* YbBe2H6 (ytterbium beryllium hydride) (P-1, no. 2): r2SCAN meta-GGA sunlight absorbed by an opaque piece 86 %, daylight through a 10 nm film 85 %, width of hyperbolic range 0.00 eV, mean interband ε2 from 800 to 2500 nm 3.5
* La2SiTe (P63/mmc, no. 194): r2SCAN+rVV10 sunlight absorbed by an opaque piece 64 %, daylight through a 10 nm film 52 %, width of hyperbolic range 0.00 eV, mean interband ε2 from 800 to 2500 nm 11
* HgAg2GeSe4 (I-42m, no. 121): r2SCAN+rVV10 sunlight absorbed by an opaque piece 71 %, daylight through a 10 nm film 54 %, width of hyperbolic range 0.00 eV, mean interband ε2 from 800 to 2500 nm 3.5
* CoPt2O6 (cobalt platinum oxide) (P-31m, no. 162): r2SCAN+U sunlight absorbed by an opaque piece 71 %, daylight through a 10 nm film 72 %, width of hyperbolic range 0.00 eV, mean interband ε2 from 800 to 2500 nm 10
* SrGe2 (P63mc): r2SCAN meta-GGA sunlight absorbed by an opaque piece 57 %, daylight through a 10 nm film 25 %, width of hyperbolic range 0.00 eV, mean interband ε2 from 800 to 2500 nm 3.8
* Ga2BiAs (gallium bismuth arsenide) (I-42d, no. 122): r2SCAN+rVV10 sunlight absorbed by an opaque piece 56 %, daylight through a 10 nm film 28 %, width of hyperbolic range 0.00 eV, mean interband ε2 from 800 to 2500 nm 5.0
* Na2ZrSnSe4 (sodium zirconium tin selenide) (P2/m, no. 10): r2SCAN+rVV10 sunlight absorbed by an opaque piece 67 %, width of hyperbolic range 0.00 eV, mean interband ε2 from 800 to 2500 nm 3.5
* In2MoTeO8 (Cmmm): r2SCAN meta-GGA sunlight absorbed by an opaque piece 71 %, daylight through a 10 nm film 89 %, width of hyperbolic range 0.90 eV, mean interband ε2 from 800 to 2500 nm 7.3
* Nb-Cr-Ru-Zn compound NbCrRuZn (F-43m, no. 216): r2SCAN meta-GGA sunlight absorbed by an opaque piece 42 %, daylight through a 10 nm film 18 %, mean interband ε2 from 800 to 2500 nm 28
* Sr2CoPdN (strontium cobalt palladium nitride) (P4/mmm, no. 123): r2SCAN meta-GGA sunlight absorbed by an opaque piece 54 %, daylight through a 10 nm film 32 %, width of hyperbolic range 0.00 eV, mean interband ε2 from 800 to 2500 nm 18
* PrMnGe (P4/nmm): r2SCAN meta-GGA sunlight absorbed by an opaque piece 50 %, daylight through a 10 nm film 25 %, width of hyperbolic range 0.00 eV, mean interband ε2 from 800 to 2500 nm 22